Calculated properties

At the r2SCAN level, monoclinic Fr2Hg2F7 (space group C2/m) shows a fraction of daylight transmitted by a 10-nm-thick film of 95 %, a width of the energy range where the principal components of Re ε differ in sign of 1.50 eV and an average imaginary part of the interband relative permittivity (800–2500 nm) of 0.50.
According to r2SCAN, tetragonal LiMgPb2 (space group P4/mmm) has a fraction of daylight transmitted by a 10-nm-thick film of 48 %, a width of the energy range where the principal components of Re ε differ in sign of 0.00 eV and an average imaginary part of the interband relative permittivity (800–2500 nm) of 25.
According to r2SCAN, Sr2NiScPO3 (space group P4/nmm) has a fraction of daylight transmitted by a 10-nm-thick film of 71 %, a width of the energy range where the principal components of Re ε differ in sign of 0.93 eV and an average imaginary part of the interband relative permittivity (800–2500 nm) of 0.36.
According to r²SCAN+rVV10, tetragonal K3Ag2Br7 (space group I4/mmm) has a fraction of daylight transmitted by a 10-nm-thick film of 91 %, a width of the energy range where the principal components of Re ε differ in sign of 0.41 eV and an average imaginary part of the interband relative permittivity (800–2500 nm) of 6.2.
At the r2SCAN level, rhombohedral Y4N3S (space group R-3m) shows a fraction of daylight transmitted by a 10-nm-thick film of 94 %, a width of the energy range where the principal components of Re ε differ in sign of 0.16 eV and an average imaginary part of the interband relative permittivity (800–2500 nm) of 12.
At the r²SCAN+rVV10 level, Cs3Ag2Br6 (space group I4/mmm) shows a fraction of daylight transmitted by a 10-nm-thick film of 91 %, a width of the energy range where the principal components of Re ε differ in sign of 0.66 eV and an average imaginary part of the interband relative permittivity (800–2500 nm) of 0.73.
At the r2SCAN level, trigonal Ba3YBi2O9 (space group P-3m1) shows a fraction of daylight transmitted by a 10-nm-thick film of 83 %, a width of the energy range where the principal components of Re ε differ in sign of 0.53 eV and an average imaginary part of the interband relative permittivity (800–2500 nm) of 0.12.
At the r²SCAN+rVV10 level, Sr2N (space group P-3m1) shows a fraction of daylight transmitted by a 10-nm-thick film of 63 %, a width of the energy range where the principal components of Re ε differ in sign of 0.83 eV and an average imaginary part of the interband relative permittivity (800–2500 nm) of 0.08.
According to r2SCAN, hexagonal CaScAl (space group P6_3/mmc) has a fraction of daylight transmitted by a 10-nm-thick film of 33 %, a width of the energy range where the principal components of Re ε differ in sign of 0.00 eV and an average imaginary part of the interband relative permittivity (800–2500 nm) of 38.
According to r2SCAN, trigonal YMg2S3 (space group P-3m1) has a fraction of daylight transmitted by a 10-nm-thick film of 86 %, a width of the energy range where the principal components of Re ε differ in sign of 1.05 eV and an average imaginary part of the interband relative permittivity (800–2500 nm) of 0.17.
According to r2SCAN, hexagonal Mg3Ir3Zn2B (space group P-62m) has a fraction of daylight transmitted by a 10-nm-thick film of 28 %, a width of the energy range where the principal components of Re ε differ in sign of 0.00 eV and an average imaginary part of the interband relative permittivity (800–2500 nm) of 23.
At the r²SCAN+rVV10 level, monoclinic SrCa2LaSe4 (space group P2/m) shows a fraction of daylight transmitted by a 10-nm-thick film of 92 %, a width of the energy range where the principal components of Re ε differ in sign of 0.00 eV and an average imaginary part of the interband relative permittivity (800–2500 nm) of 0.75.